When Y₄PtS₃ (Cmmm, #65) is calculated with r²SCAN, the mean Bader basin volume (Y) is 15.2 Å³, the mean Bader basin volume (Pt) is 33.5 Å³ and the mean Bader basin volume (S) is 27.8 Å³.

We ran r²SCAN on Cs₂NaAu₂ (C2/c, #15) and found that its mean Bader basin volume (Cs) is 42.5 Å³, its mean Bader basin volume (Na) is 14.0 Å³ and its mean Bader basin volume (Au) is 46.3 Å³.

When ScNiRhAu (Pmmm) is calculated with r²SCAN, the mean Bader basin volume (Sc) is 9.5 Å³, the mean Bader basin volume (Ni) is 12.8 Å³, the mean Bader basin volume (Rh) is 17.6 Å³ and the mean Bader basin volume (Au) is 19.6 Å³.

When Y2FePt9 (P4/mmm) is calculated with r²SCAN, the mean Bader basin volume (Y) is 12.1 Å³, the mean Bader basin volume (Fe) is 9.7 Å³ and the mean Bader basin volume (Pt) is 18.1 Å³.

We ran r²SCAN on MgHf₅Ru₆ (Immm, #71) and found that its mean Bader basin volume (Mg) is 5.2 Å³, its mean Bader basin volume (Hf) is 12.8 Å³ and its mean Bader basin volume (Ru) is 21.4 Å³.

When CoPd2Te2 (Ibam) is calculated with r²SCAN, the mean Bader basin volume (Co) is 11.6 Å³, the mean Bader basin volume (Pd) is 17.5 Å³ and the mean Bader basin volume (Te) is 22.5 Å³.

When NbRhS₄ (Pmn2₁, #31) is calculated with r2SCAN+rVV10, the mean Bader basin volume (Rh) is 13.5 Å³, the mean Bader basin volume (Nb) is 11.6 Å³ and the mean Bader basin volume (S) is 22.5 Å³.

We ran r²SCAN on Sc2TaMn5B2 (P4/mbm) and found that its mean Bader basin volume (Sc) is 10.4 Å³, its mean Bader basin volume (Ta) is 18.1 Å³, its mean Bader basin volume (Mn) is 13.9 Å³ and its mean Bader basin volume (B) is 11.1 Å³.